{"compound": "orthorhombic FePtPd3Ir3", "space_group": "Pmm2", "system": "ferromagnetic alignment", "method": "PBEsol", "a-axis length [Å]": 3.824, "lattice constant b [Å]": 3.831, "cell length c [Å]": 7.672, "density ρ [g/cc]": 16.94, "mean nearest-neighbor separation [Å]": 2.670}
{"compound": "4H-SiC", "system": "Si vacancy defect adjacent to Sc at the Si position (v(Si)–Sc(Si))", "method": "HSE06", "remark": "Sc_Si–v_Si(-1) can rearrange into a lower defect; Sc_Si–v_Si can rearrange into a lower defect; another spin is within 0.1 eV", "total magnetic moment in charge state -1 [μ_B]": 2}
{"compound": "rhombohedral TlBiTe2", "space_group": "R-3m", "method": "the study of doping limits (r2SCAN+rVV10, against HSE06's band edges)", "n-type Fermi-level pinning position below the conduction band edge [eV]": -0.11, "E_pin(p-type) − E_VBM [eV]": -0.23}
{"compound": "monoclinic Mg(BF4)2", "space_group": "C2/m", "system": "electrons", "method": "r2SCAN with spin–orbit coupling", "peak relaxation-time-normalized power factor at 300 K [×10¹⁰ W/(m K² s)]": 3.3, "peak relaxation-time-normalized power factor at 600 K [×10¹⁰ W/(m K² s)]": 9.3, "peak relaxation-time-normalized power factor at 900 K [×10¹⁰ W/(m K² s)]": 17}